DFT results

According to PBEsol+DMFT, VZrInAl (space group P4mm) has an electronic heat capacity coefficient γ of 8.664 mJ/(mol K²).